Rb3TlTh2S6 in C2/m
functional: r²SCAN+rVV10
n(Rb 4p) per atom summed over filled states: 6.0
occupied Rb 4p band center relative to the valence band maximum: -10.83 eV
n(Tl 6s) per atom summed over filled states: 1.9
occupied Tl 6s band center relative to the valence band maximum: -3.80 eV
n(Tl 6p) per atom summed over filled states: 1.0
n(Th 6d) per atom summed over filled states: 2.2

C5H5NO3 in P-1
functional: HISS
computed Eg^dir: 5.168 eV

tetragonal Ag2ZnSnTe4 in I-42m, #121
functional: r²SCAN+rVV10
one-dimensional r.m.s. amplitude of vibration of silver atoms at 298 K: 0.184 Å
one-dimensional r.m.s. amplitude of vibration of zinc atoms at 298 K: 0.143 Å
one-dimensional r.m.s. amplitude of vibration of tin atoms at 298 K: 0.121 Å
one-dimensional r.m.s. amplitude of vibration of tellurium atoms at 298 K: 0.135 Å

orthorhombic Ba3SrSSe3 in Pmmm, #47
functional: PET-MAD-S 1.6 (machine-learned potential)
formation energy from the elements: -2.4 eV per atom

M-Nb2O5, -2% uniaxial strain along [110]
functional: PBEsol
average electron effective mass: 0.49 m0
measured: unstrained Nb2O5 (phase not stated): electron mass 3 m_e (density-of-states)

tetragonal TiMoZn6 in P4/mmm, #123
functional: r2SCAN
remark: metallic, and in good metals electrons carry most of the heat
B/G: 1.78
longitudinal wave speed cL: 5.45 km s⁻¹
transverse wave speed cT: 3.09 km s⁻¹
mean sound speed: 3.44 km s⁻¹
θ_Debye: 422 K
minimum phonon thermal conductivity: 1.1 W m⁻¹ K⁻¹

rhombohedral Mg2BrCl3 in R-3m, #166, substitutional O impurity at the Br site
functional: r²SCAN+rVV10 with HSE06 band edges
300 K emission peak width (FWHM) for capture of a CBM electron by the 0 charge state: 0.63 eV

TiNbGeC in P63mc
functional: PET-MAD-S 1.6 (machine-learned potential)
formation energy from the elements: -0.8 eV per atom

TaGe2 in P6222
functional: PBEsol + spin-orbit coupling
electron–phonon coupling constant λ: 0.51
share of the total EPC constant due to the three lowest-frequency phonon branches: 25 %
critical temperature for superconductivity: 1.4 K
superconducting critical temperature Tc (anisotropic calculation): 1.5 K
McMillan Tc: 1.6 K
Allen–Dynes Tc: 1.6 K
measured: superconducting temperature 1.93 K (C40, bulk specimen)

orthorhombic CuSiON in Pmc2_1, #26, (011) facet
functional: r2SCAN
remark: may be polar
γ_surf: 1.8 J/m2

MAX-phase V2GeC
functional: OFR2
formation energy from the elements: -0.6 eV per atom

monoclinic Fe2Pt8Au in C2/m, #12
functional: r2SCAN
DOS at EF: 0.67 per eV per atom